Ba2La2O5 (Pbam, no. 55) / r²SCAN / cell volume V (18 atoms): 364.5 Å³ / volume per atom: 20.25 Å³
Mg2ScTiIr2Zn2 (P-4m2, no. 115) / PBEsol / cell volume V (8 atoms): 124.5 Å³
KAuGeH (P3m1) / PBE / cell volume V: 89.04 Å³ / number of formula units Z: 1
beta-InSe (P63/mmc) / SevenNet-0+D3(BJ) (machine-learned potential) / cell volume V: 238.6 Å³ / number of formula units Z: 4 / volume per atom: 29.82 Å³
Cd5Al3 (Amm2, no. 38) / PET-OMat-S (machine-learned potential) / cell volume V: 341.5 Å³ / number of atoms in the cell: 16
Li2CoO3 (C2/m, no. 12) / r2SCAN+U / cell volume V: 205.0 Å³ / number of atoms in the cell: 24
ZnAl10O16 (R3m, no. 160) / r²SCAN / cell volume V (hexagonal axes, Z = 3): 750.1 Å³
Sr4NiZn3 (Pmm2, no. 25) / r²SCAN / cell volume V: 239.0 Å³ / number of atoms in the cell: 8
MoAlB MAB phase / r²SCAN / cell volume V (Z = 4): 138.6 Å³ / volume per atom: 11.55 Å³
Ba6PtAgAu2 (R3, no. 146) / r²SCAN / cell volume V (hexagonal axes, 30 atoms): 1305 Å³
Hf2ZrC3 (I4/mmm, no. 139) / optB86b-vdW / cell volume V (12 atoms): 151.1 Å³
RuBi2 (C2/m, no. 12) / vdW-DF3-opt1 / cell volume V: 299.1 Å³ / number of formula units Z: 4
Mg2HfZr3N6 (C2/m, no. 12) / r²SCAN / cell volume V: 276.2 Å³ / number of formula units Z: 2
In3Al3As5P (Cm, no. 8) / PET-OMAD-S (machine-learned potential) / cell volume V: 598.0 Å³ / number of atoms in the cell: 24
Na4SrSe2I2 (P4/mmm, no. 123) / PET-OMat-S (machine-learned potential) / cell volume V (Z = 1): 327.8 Å³ / volume per atom: 36.42 Å³
In3Ga3As5Sb (Pm, no. 6) / SevenNet-0 (machine-learned potential) / cell volume V (12 atoms): 332.3 Å³
NiMnF4 (Cmmm, no. 65) / PBE / cell volume V (12 atoms): 148.9 Å³
TaSi2 (P6/mmm) / MACE-MPA-0 (machine-learned potential) / cell volume V (3 atoms): 45.07 Å³
Zn2Ge2SbP3 (C2, no. 5) / PET-OMat-S (machine-learned potential) / cell volume V: 360.1 Å³ / number of formula units Z: 2
CsHgBr3 (P3_121, no. 152) / r2SCAN+rVV10 / cell volume V (Z = 3): 539.1 Å³
MoRu2Cu (I4/mmm, no. 139) / MACE-MPA-0 (machine-learned potential) / cell volume V (8 atoms): 110.4 Å³
YSc5N6 (Cmmm, no. 65) / PBEsol / cell volume V: 281.0 Å³ / number of atoms in the cell: 24
CaCoF5 (C2/m, no. 12) / PBEsol / cell volume V (14 atoms): 202.8 Å³
β-potassium bismuth sulfide / PBE / cell volume V (hexagonal axes, Z = 3): 334.5 Å³